DFT results

Compound; Symmetry; Functional; Remark; Result
CuZnO2; P3m1; MACE-MPA-0 (machine-learned potential); -; unit cell volume (Z = 1) 48.29 Å³
Cr5Co3P4; Pm; r2SCAN; -; "unit cell volume 141.1 Å³; number of formula units Z 1; volume per atom 11.76 Å³"
β-GaO(OH); Pmn21, no. 31; HSE06; -; "volume of the conventional unit cell 63.28 Å³; number of formula units Z 2"
ordered Cd0.5Hg0.5S0.5Se0.5; R3m, no. 160; Stillinger-Weber (force field); -; volume of the conventional unit cell (hexagonal axes, 12 atoms) 316.4 Å³
PoCl2; Fm-3m; PET-MAD-S 1.6 (machine-learned potential); -; "conventional cell volume 347.1 Å³; number of formula units Z 4"
defect chalcopyrite HgIn2Te4; I-4; revTPSS; -; "cell volume V (14 atoms) 498.0 Å³; volume per atom 35.57 Å³"
SrCa2O3; P-3m1; PBEsol; -; cell volume (6 atoms) 88.09 Å³
Ti4SiC2As; P-6m2, no. 187; r2SCAN; -; "unit cell volume 104.7 Å³; number of formula units Z 1"
Zn3HgTe4; R3m; SevenNet-0 (machine-learned potential); -; cell volume V (hexagonal axes, 24 atoms) 748.1 Å³
RbScTe2 (rubidium scandium telluride); R-3m, no. 166; r2SCAN+rVV10; -; "unit cell volume (hexagonal axes) 3236 Å³; number of formula units Z 24; volume per atom 33.71 Å³"
SrAlGa4 intermetallic; P6/mmm, no. 191; r2SCAN; -; "unit-cell volume 122.7 Å³; number of formula units Z 1"
TiVCrN3 (titanium vanadium chromium nitride); P3m1, no. 156; PBEsol; -; "unit cell volume 52.65 Å³; number of atoms in the cell 6; volume per atom 8.775 Å³"
YFe2CoC; P4/mmm; HSE06; doubtful; cell volume (Z = 1) 69.44 Å³
Rb2GeI2Br2; Fmm2, no. 42; r2SCAN+rVV10; -; "unit-cell volume 1079 Å³; number of atoms in the cell 28"
Mn2O3 (manganese oxide); C2/c, no. 15; r2SCAN+U; -; cell volume V (Z = 4) 207.6 Å³
PaSe (protactinium selenide); P-6m2, no. 187; r2SCAN; -; unit cell volume (Z = 1) 50.06 Å³